Simulation summary

## monoclinic Rb3AsF6Cl2 in C2/m, #12
r2SCAN results
3p-projected electron count per Cl site in the occupied bands: 5.8
barycentre of the filled part of the Cl 3p band referenced to the valence band edge Ev: -0.41 eV
2p-projected electron count per F site in the occupied bands: 5.6
barycentre of the filled part of the F 2p band referenced to the valence band edge Ev: -4.33 eV

## Ti3Co2Au in P4/mmm
r2SCAN results
3d-projected electron count per Ti site in the occupied bands: 2.9
occupied Ti 3d band center relative to the Fermi level: -1.99 eV
3d-projected electron count per Co site in the occupied bands: 7.8
occupied Co 3d band center relative to the Fermi level: -2.52 eV
5d-projected electron count per Au site in the occupied bands: 9.6
occupied Au 5d band center relative to the Fermi level: -5.31 eV

## Ca2FeO4 in Cmce
r2SCAN+U results
3d-projected electron count per Fe site in the occupied bands: 5.6
occupied Fe 3d band center relative to the Fermi level: -6.40 eV
2p-projected electron count per O site in the occupied bands: 5.2
occupied O 2p band center relative to the Fermi level: -2.98 eV

## orthorhombic AlGa3Hf4 in Pmm2, #25
r2SCAN results
3p-projected electron count per Al site in the occupied bands: 2.3
occupied Al 3p band center relative to the Fermi level: -2.70 eV

## tetragonal In2CuAgTe4 in I-42m, #121
r2SCAN+rVV10 results
4d-projected electron count per Ag site in the occupied bands: 9.9
barycentre of the filled part of the Ag 4d band referenced to the valence band edge Ev: -4.11 eV
3d-projected electron count per Cu site in the occupied bands: 9.8
barycentre of the filled part of the Cu 3d band referenced to the valence band edge Ev: -2.17 eV
5s-projected electron count per In site in the occupied bands: 1.2
barycentre of the filled part of the In 5s band referenced to the valence band edge Ev: -6.37 eV

## Na2InCrF8 in Cmmm
r2SCAN+U results
2p-projected electron count per F site in the occupied bands: 5.6
barycentre of the filled part of the F 2p band referenced to the valence band edge Ev: -3.46 eV

## triclinic IrY6I10 in P-1, #2
r2SCAN+rVV10 results
4d-projected electron count per Y site in the occupied bands: 2.0
barycentre of the filled part of the Y 4d band referenced to the valence band edge Ev: -3.06 eV
5d-projected electron count per Ir site in the occupied bands: 7.8
barycentre of the filled part of the Ir 5d band referenced to the valence band edge Ev: -2.91 eV
5p-projected electron count per I site in the occupied bands: 5.3
barycentre of the filled part of the I 5p band referenced to the valence band edge Ev: -4.15 eV

## triclinic C22H28N4O6 in P-1, #2
r2SCAN+rVV10 results
2p-projected electron count per N site in the occupied bands: 3.7
barycentre of the filled part of the N 2p band referenced to the valence band edge Ev: -4.37 eV